formula	symmetry	functional	result
orthorhombic Al5Sb3O3	Pmm2	DFT-PBEsol	unit cell volume 247.1 Å³; number of atoms in the cell 11; volume per atom 22.46 Å³
orthorhombic ordered InP0.875As0.125	Fmm2	DFT-PBEsol	unit cell volume 1647 Å³; number of atoms in the cell 64